crystal; symmetry; functional; remark; magnetic moment per formula unit [μB]
Ca2Ag2I; R-3m; r2SCAN+rVV10; -; 0.00
UNI; P4/nmm, tetragonal; LDA+U; -; 2.00
TaFeSi2; Pbam; r2SCAN meta-GGA; -; 0.00
CsCl-type CoFe; -; DFT-LDA; -; 4.29
Ba5PbBi2; Cmcm; r2SCAN meta-GGA; -; 0.00
NiRh2O6; P4_2/mnm, tetragonal; r2SCAN meta-GGA; -; 2.04
GdTcO4Br2; I-4m2, tetragonal; r2SCAN+rVV10; -; 0.00
CuZnV2O6; P1; r2SCAN+U; the magnetic order is undecided; 0.00
CuNbF8; P2/c, monoclinic; r2SCAN meta-GGA; the magnetic order is undecided; 2.0
MnRh4In3; P4/mmm, tetragonal; r2SCAN+rVV10; -; 4.7
LiV4TlC42S8; P1, triclinic; r2SCAN meta-GGA; the magnetic order is undecided; 5.86
FeCl3; Imm2, orthorhombic; r2SCAN+U; -; 0.00
Ba2CrNbS6; Fm-3m, cubic; rev-vdW-DF2; not the ground state; 2.96
Cu2InBSe4; I-4, tetragonal; r2SCAN+rVV10; -; 0.00
TlCuSe; P4/nmm, tetragonal; r2SCAN+rVV10; -; 0.00
Ba2MnF6; I4/mmm, tetragonal; HSE06 hybrid DFT; -; 0.00